Computed values

## beta-CuCNS (P6₃mc), substitutional Te on the Cu site (Te_Cu), 1/8 substitution
MACE-MPA-0+D3(BJ) (machine-learned potential) results
substitution energy E_sub: 1.70 eV

## Ca₅Au₂/diamond(111) interface
r2SCAN with HSE06 band edges results
remark: this method failed its lab check
n-type Schottky barrier height: 4.11 eV
p-type Schottky barrier height: 1.19 eV

## rhombohedral DyZnPO (R3̄m), at a temperature of 300 K
DFT-r2SCAN results
50% thermal conductivity accumulation frequency: 53 cm-1
90% thermal conductivity accumulation frequency: 121 cm-1

## RePOCl8 (Pnma)
r2SCAN+rVV10 results
average partial charge on rhenium by Bader partitioning: 2.07 e
average partial charge on phosphorus by Bader partitioning: 3.25 e
average partial charge on oxygen by Bader partitioning: -1.44 e
average partial charge on chlorine by Bader partitioning: -0.49 e

## tetragonal NbIr₂Pt (P4/mmm)
DFT-r2SCAN results
plasma frequency: 4.99 eV
v_F,rms: 4.87 ×10⁵ m/s
interconnect figure of merit ρλ: 10.7 ×10⁻¹⁶ Ω m²
min. plasma freq.: 4.84 eV
largest principal value of ω_p: 5.06 eV
ρλ product along the best axis: 10.3 ×10⁻¹⁶ Ω m²

## monoclinic Ba₆Rh₂P (C2/m)
r2SCAN+rVV10 results
ρ: 5.42 g/cc

## tetragonal MnCo₂Ga₃ (P4/mmm)
DFT-r2SCAN results
Mn phonon band center: 173 cm-1
Co phonon band center: 192 cm-1
Ga phonon band center: 180 cm-1

## monoclinic ZrTaO₄(111̄) slab (P2₁/c)
r2SCAN+rVV10 results
surface energy γ: 1.10 J/m²

## cubic Y₁₂InGa₆ (Im3̄)
DFT-r2SCAN results
formation energy per atom: -0.50 eV/atom

## Lu(SeO3)F (P21/m)
DFT-r2SCAN results
m_e*[010]: 1.3 m_e
m_e* at 26° from [101]: 1.3 m_e
m_e* at 3° from [101̄]: 3.9 m_e

## rhombohedral Mg₃Cu₈Ge (R3m)
DFT-r2SCAN results
calculated E_gap: 0.00 eV

## Li2HfO3 (C2/c), Mn on Hf's site
r2SCAN with HSE06 band edges results
remark: further charges may be stable
number of unpaired electrons per defect of charge +1: 2
number of unpaired electrons per defect of charge 0: 3
number of unpaired electrons per defect of charge -1: 4
number of unpaired electrons per defect of charge -2: 5

## SrSI (C2/m)
DFT-HSE06 results
calculated lowest direct bandgap: 3.71 eV
calculated E_g (with SOC): 3.63 eV
calculated SOC-corrected minimum direct gap: 3.69 eV

## hexagonal TaB₂
DFT-r2SCAN results
formation energy per atom: -0.68 eV/atom
experiment: formation enthalpy -209.3 kJ/mol (298 K)

## cubic SrN₂O₆(100) on an orthorhombic InPO₄(011) substrate
r2SCAN+rVV10 results
work of separation (WoS): 0.88 J/m²
shortest nearest-neighbour distance across the interface: 2.22 Å
interface dipole Δ: -0.05 eV

## orthorhombic KBaFeO₃ (Cmce)
r2SCAN+U results
band gap pressure coefficient: -11.8 meV/GPa
calculated change in band gap per unit volumetric strain: 0.69 eV
calculated hydrostatic deformation potential of the lowest direct gap (dE/d ln V): 0.70 eV
volume dependence of the magnetic moment, ∂ln m/∂ln V: 0.05
bulk modulus under hydrostatic loading: 58.8 GPa

## SnSi8C (R3m)
DFT-r2SCAN results
lattice constant a: 3.783 Å
c: 47.03 Å
ρ: 3.038 g/cc
mean distance to the closest neighbouring atom: 2.252 Å

## cubic Ag₃CuSe₂ (I4₁32)
DFT-r2SCAN results
elastic modulus c11: 67.4 GPa
elastic modulus c12: 40.2 GPa
elastic modulus c44: 12.9 GPa

## orthorhombic PrSi (Pnma)
DFT-r2SCAN results
superconducting gap parameter Δ without local 4f moments: 0.044 meV
superconducting penetration depth λ_L (4f moments omitted): 73 nm
ξ (no 4f moments): 1300 nm
phonon-enhanced Sommerfeld coefficient: 4.3 mJ/(K² mol of formula units)
electronic density of states N(E_F) for both spin directions: 0.65 per eV per atom
Drude plasma frequency: 3.2 eV

## tetragonal TiWMn (I4mm), under biaxial strain of +1% in the (110) plane
SCAN results
mean density of states in a window of roughly ±0.2 eV centred on E_F: 0.412 states/eV per atom
Fermi velocity averaged over the Fermi surface: 5.446 10⁵ m/s

## orthorhombic Lu₂WO₆ (P2₁2₁2₁)
DFT-r2SCAN results
convex hull distance ΔE_hull: 25 meV/atom
atomisation energy per atom: 7.00 eV/atom
ρ: 9.34 g/cc
formation energy with SOC: -3.248 eV/atom

## monoclinic Pt₁₅AgB₁₆ (Cm)
DFT (LDA) results
ρ: 14.83 g/cc
ΔE vs. competing phases: 44 meV/atom
total density of states (TDOS) at E_F: 0.15 per eV per atom

## P63/mmc WS2(0001) on F-43m SiGe(110)
r2SCAN+rVV10 with HSE06 band edges results
barrier height for holes going from WS₂ to SiGe: -0.28 eV
barrier height for electrons going from SiGe to WS₂: 0.22 eV

## hexagonal IrCo₁₁ (P6̄2m)
DFT-PBEsol results
net magnetic moment μ: 1.52 μB/atom